We ran r²SCAN+rVV10 on C<sub>5</sub>H<sub>6</sub>ClN<sub>3</sub>O (Pnma) and found that its electron mass parallel to the b-axis is 2.3 m0, its electron effective mass along [100] is 21 m0 and its effective electron mass in the c direction is 27 m0.
We ran r²SCAN+rVV10 on C<sub>13</sub>H<sub>14</sub>Cl<sub>2</sub>N<sub>2</sub>Zn (P2<sub>1</sub>/m) and found that its electron mass parallel to the b-axis is 1.0 m0 and its electron effective mass along [100] is 1.7 m0.
We ran DFT-r2SCAN on RbBe2(BO3)F2 (R-3c) and found that its effective mass of conduction electrons within the a–b plane is 0.61 m0 and its effective electron mass in the c direction is 0.48 m0.
We ran DFT-r2SCAN on GaNbF6 (P312) and found that its effective mass of conduction electrons within the a–b plane is 15 m0 and its effective electron mass in the c direction is 7.1 m0.
When BaCr<sub>2</sub>La<sub>2</sub>O<sub>9</sub>Ti (Cmmm) is calculated with r²SCAN+U, the effective electron mass in the c direction is 1.3 m0.
We ran DFT-r2SCAN on La<sub>3</sub>N<sub>3</sub>Se<sub>2</sub>Si (R-3) and found that its effective mass of conduction electrons within the a–b plane is 2.3 m0 and its effective electron mass in the c direction is 3.3 m0.
When NaCeO2 (I41/amd) is calculated with r²SCAN+U, the effective mass of conduction electrons within the a–b plane is 0.54 m0 and the effective electron mass in the c direction is 0.38 m0.
We ran DFT-r2SCAN on KHgP3O9 (P212121) and found that its electron effective mass along [100] is 0.67 m0, its electron mass parallel to the b-axis is 0.98 m0 and its effective electron mass in the c direction is 1.1 m0.